First-principles data

[r²SCAN] Ca₂Pd₅Sn in I4mm: electric field gradient (EFG) Vzz at calcium nuclei = 1.08 ×10²¹ V/m², EFG asymmetry parameter η at the Ca site = 0.21, size of the Ca NMR quadrupolar coupling CQ = 1.06 MHz, Ca NQR frequency ν_NQR (highest line) = 0.227 MHz, electric field gradient (EFG) Vzz at tin nuclei = 6.61 ×10²¹ V/m², EFG asymmetry parameter η at the Sn site = 0.00
[r2SCAN+rVV10] Ag₂HgCl₄ in I4̄: electric field gradient (EFG) Vzz at chlorine nuclei = 12.3 ×10²¹ V/m², EFG asymmetry parameter η at the Cl site = 0.44, size of the Cl NMR quadrupolar coupling CQ = 24.2 MHz, Cl NQR frequency ν_NQR (highest line) = 12.5 MHz
[r²SCAN] KCrUO₆(NO₃) in P2₁/c: electric field gradient (EFG) Vzz at potassium nuclei = 1.49 ×10²¹ V/m², EFG asymmetry parameter η at the K site = 0.32, size of the K NMR quadrupolar coupling CQ = 2.18 MHz, K NQR frequency ν_NQR (highest line) = 1.11 MHz, electric field gradient (EFG) Vzz at chromium nuclei = -1.15 ×10²¹ V/m², EFG asymmetry parameter η at the Cr site = 0.98
[r²SCAN] K₂P₂O₅F₂ in C2/c: electric field gradient (EFG) Vzz at fluorine nuclei = 16.9 ×10²¹ V/m², EFG asymmetry parameter η at the F site = 0.09
[r²SCAN] Au₃GaSn₂ in I4/mmm: electric field gradient (EFG) Vzz at gallium nuclei = -6.78 ×10²¹ V/m², EFG asymmetry parameter η at the Ga site = 0.00, size of the Ga NMR quadrupolar coupling CQ = 28.0 MHz, Ga NQR frequency ν_NQR (highest line) = 14.0 MHz, electric field gradient (EFG) Vzz at tin nuclei = -0.63 ×10²¹ V/m², EFG asymmetry parameter η at the Sn site = 0.00
[r2SCAN+rVV10] Tl₂PuBr₆ in P3̄1m: electric field gradient (EFG) Vzz at thallium nuclei = 4.68 ×10²¹ V/m², EFG asymmetry parameter η at the Tl site = 0.00, electric field gradient (EFG) Vzz at bromine nuclei = 9.49 ×10²¹ V/m², EFG asymmetry parameter η at the Br site = 0.04, size of the Br NMR quadrupolar coupling CQ = 70.8 MHz, Br NQR frequency ν_NQR (highest line) = 35.4 MHz
[r²SCAN] K₂PaSbO₆ in P4/mmm: electric field gradient (EFG) Vzz at potassium nuclei = -1.43 ×10²¹ V/m², EFG asymmetry parameter η at the K site = 0.77, size of the K NMR quadrupolar coupling CQ = 2.08 MHz, K NQR frequency ν_NQR (highest line) = 1.14 MHz, electric field gradient (EFG) Vzz at protactinium nuclei = -15.0 ×10²¹ V/m², EFG asymmetry parameter η at the Pa site = 0.00
[r2SCAN+rVV10] InGaBr₃ in P2₁/c: electric field gradient (EFG) Vzz at indium nuclei = 2.80 ×10²¹ V/m², EFG asymmetry parameter η at the In site = 0.74, size of the In NMR quadrupolar coupling CQ = 52.3 MHz, In NQR frequency ν_NQR (highest line) = 8.31 MHz, electric field gradient (EFG) Vzz at gallium nuclei = -9.16 ×10²¹ V/m², EFG asymmetry parameter η at the Ga site = 0.17
[r2SCAN+U] AgCu2IrCl8 in P-1: electric field gradient (EFG) Vzz at silver nuclei = 2.97 ×10²¹ V/m², electric field gradient (EFG) Vzz at copper nuclei = -4.16 ×10²¹ V/m², size of the Cu NMR quadrupolar coupling CQ = 22.1 MHz, Cu NQR frequency ν_NQR (highest line) = 11.3 MHz
[r2SCAN+U] ScV₂O₆ in Cm: electric field gradient (EFG) Vzz at scandium nuclei = 5.30 ×10²¹ V/m², EFG asymmetry parameter η at the Sc site = 0.28, size of the Sc NMR quadrupolar coupling CQ = 28.2 MHz, Sc NQR frequency ν_NQR (highest line) = 5.99 MHz
[r2SCAN+rVV10] Ag3BiSe3 in R-3: electric field gradient (EFG) Vzz at selenium nuclei = -7.95 ×10²¹ V/m², EFG asymmetry parameter η at the Se site = 0.22
[r²SCAN] Pd₂Ag₅Au₄ in P2/m: electric field gradient (EFG) Vzz at palladium nuclei = -0.77 ×10²¹ V/m², size of the Pd NMR quadrupolar coupling CQ = 12.3 MHz, Pd NQR frequency ν_NQR (highest line) = 3.60 MHz
[r²SCAN] Sr₂Rh₃Pt in R3̄m: electric field gradient (EFG) Vzz at strontium nuclei = -0.20 ×10²¹ V/m², EFG asymmetry parameter η at the Sr site = 0.00, size of the Sr NMR quadrupolar coupling CQ = 1.44 MHz, Sr NQR frequency ν_NQR (highest line) = 0.240 MHz
[r²SCAN] MgVRu₂ in P4/mmm: electric field gradient (EFG) Vzz at magnesium nuclei = 0.31 ×10²¹ V/m², EFG asymmetry parameter η at the Mg site = 0.00, size of the Mg NMR quadrupolar coupling CQ = 1.51 MHz, Mg NQR frequency ν_NQR (highest line) = 0.454 MHz, electric field gradient (EFG) Vzz at vanadium nuclei = 1.14 ×10²¹ V/m², EFG asymmetry parameter η at the V site = 0.00
[r²SCAN] SrScZn₂ in P4/mmm: electric field gradient (EFG) Vzz at strontium nuclei = -5.73 ×10²¹ V/m², EFG asymmetry parameter η at the Sr site = 0.00, size of the Sr NMR quadrupolar coupling CQ = 42.3 MHz, Sr NQR frequency ν_NQR (highest line) = 7.04 MHz, electric field gradient (EFG) Vzz at scandium nuclei = 3.17 ×10²¹ V/m², EFG asymmetry parameter η at the Sc site = 0.00
[r2SCAN+U] Ba₂MnV₂O₈(OH) in P2₁/m: electric field gradient (EFG) Vzz at manganese nuclei = -3.90 ×10²¹ V/m², EFG asymmetry parameter η at the Mn site = 0.37, size of the Mn NMR quadrupolar coupling CQ = 31.1 MHz, Mn NQR frequency ν_NQR (highest line) = 9.10 MHz, electric field gradient (EFG) Vzz at hydrogen nuclei = 2.77 ×10²¹ V/m², EFG asymmetry parameter η at the H site = 0.05
[r²SCAN] YCoAl in Pnma: electric field gradient (EFG) Vzz at aluminum nuclei = 1.80 ×10²¹ V/m², EFG asymmetry parameter η at the Al site = 0.55, size of the Al NMR quadrupolar coupling CQ = 6.37 MHz, Al NQR frequency ν_NQR (highest line) = 1.82 MHz
[r²SCAN] K₂SrP₄O₁₂ in I4̄: electric field gradient (EFG) Vzz at potassium nuclei = -2.16 ×10²¹ V/m², EFG asymmetry parameter η at the K site = 0.16, size of the K NMR quadrupolar coupling CQ = 3.15 MHz, K NQR frequency ν_NQR (highest line) = 1.58 MHz, electric field gradient (EFG) Vzz at strontium nuclei = 0.28 ×10²¹ V/m², EFG asymmetry parameter η at the Sr site = 0.00
[r2SCAN+rVV10] C17H9ClO3 in P-1: electric field gradient (EFG) Vzz at chlorine nuclei = 35.8 ×10²¹ V/m², EFG asymmetry parameter η at the Cl site = 0.18, size of the Cl NMR quadrupolar coupling CQ = 70.6 MHz, Cl NQR frequency ν_NQR (highest line) = 35.5 MHz
[r2SCAN+rVV10] Rb4InBr5 in I4: electric field gradient (EFG) Vzz at rubidium nuclei = -1.05 ×10²¹ V/m², EFG asymmetry parameter η at the Rb site = 0.98, size of the Rb NMR quadrupolar coupling CQ = 3.38 MHz, Rb NQR frequency ν_NQR (highest line) = 1.94 MHz, electric field gradient (EFG) Vzz at indium nuclei = -6.36 ×10²¹ V/m², EFG asymmetry parameter η at the In site = 0.00
[r²SCAN] euclase (BeAlSiO₄(OH)): electric field gradient (EFG) Vzz at beryllium nuclei = -0.174 ×10²¹ V/m², EFG asymmetry parameter η at the Be site = 0.20, size of the Be NMR quadrupolar coupling CQ = 0.223 MHz, Be NQR frequency ν_NQR (highest line) = 0.112 MHz, electric field gradient (EFG) Vzz at aluminum nuclei = 1.24 ×10²¹ V/m², EFG asymmetry parameter η at the Al site = 0.62
[r2SCAN+U] CeFe2TiO6 in P21/c: electric field gradient (EFG) Vzz at iron nuclei = 13.4 ×10²¹ V/m², EFG asymmetry parameter η at the Fe site = 0.19, electric field gradient (EFG) Vzz at titanium nuclei = 2.85 ×10²¹ V/m², EFG asymmetry parameter η at the Ti site = 0.87, size of the Ti NMR quadrupolar coupling CQ = 17.0 MHz, Ti NQR frequency ν_NQR (highest line) = 3.35 MHz
[r2SCAN+rVV10] Cs₃KNa₂Bi₂ in P3m1: electric field gradient (EFG) Vzz at potassium nuclei = -0.105 ×10²¹ V/m², EFG asymmetry parameter η at the K site = 0.00, size of the K NMR quadrupolar coupling CQ = 0.153 MHz, K NQR frequency ν_NQR (highest line) = 0.077 MHz
[r²SCAN] La₃RhIr in C2/m: electric field gradient (EFG) Vzz at rhodium nuclei = -6.09 ×10²¹ V/m², EFG asymmetry parameter η at the Rh site = 0.79